* ordered In₀.₅Ga₁.₅O₃ in P1̄: r²SCAN bulk modulus 165 GPa
* ZnTa₂O₆ (zinc tantalate) in P321: r²SCAN bulk modulus 158 GPa